{"formula": "PtTa2Ti", "sg": "No. 40", "xc": "r²SCAN", "density of states at the Fermi level [per eV per atom]": 0.46}
{"formula": "V3TaSe8", "sg": "No. 166", "xc": "r²SCAN+rVV10", "net magnetization [T]": 0.18, "P(E_F) [%]": 78}
{"formula": "FeCaBa2O6", "sg": "No. 225", "case": "at 300 kelvin", "xc": "r²SCAN+U", "frequency ω at which the normalized cumulative κ_L reaches 50% [cm⁻¹]": 46, "frequency ω at which the normalized cumulative κ_L reaches 90% [cm⁻¹]": 163}
{"formula": "Ga3AgCa3Ge2", "sg": "No. 189", "xc": "r²SCAN", "reflectance at 450 nm [%]": 56, "reflectance at 550 nm [%]": 64, "reflectance at 633 nm [%]": 58, "reflectance at 650 nm [%]": 56}
{"formula": "AlHgTlF6", "sg": "No. 74", "xc": "r²SCAN", "formation energy per atom [eV per atom]": -2.71}
{"formula": "thortveitite-type YDS", "case": "N at an interstitial site (N_i)", "xc": "r²SCAN, against HSE06's band edges", "donor ionisation energy (E_C − E_D) [eV]": 4.32, "acceptor level position above E_v [eV]": 3.13, "ionisation energy of the defect's deepest level with respect to the closer band edge [eV]": 3.13}
{"formula": "alpha-aluminium oxide", "sg": "No. 167", "case": "La–Mg complex (La_Al–Mg_Al)", "xc": "HSE", "remark": "the host may rearrange around La_Al–Mg_Al(+1)", "complex binding energy (La_Al¹⁺ + Mg_Al⁰ → (La_Al–Mg_Al)¹⁺, energy released on pairing) [eV]": 0.76}
{"formula": "Mg2CuO3", "sg": "No. 12", "case": "at 300 kelvin", "xc": "r²SCAN", "lattice thermal conductivity [W/m-K]": 17, "isotopically pure lattice thermal conductivity [W/m-K]": 17, "lattice thermal conductivity at a grain size of 100 nm [W/m-K]": 9.3, "thermal diffusivity of the lattice [mm²/s]": 5.0, "isochoric heat capacity Cv [MJ/(m³ K)]": 3.40, "heat-capacity-weighted anharmonic phonon linewidth as a percentage of frequency": 1.6}